Computed values

DFT (LDA) gives tetragonal MoAgGa2 [P4/mmm] a volume of 14.7 Å3/atom.